Compound & Space group & Functional & Cell volume V [Å³] & Number of atoms in the cell \\
\hline
CsC$_8$ & Fddd & RPBE & 1075 & 72 \\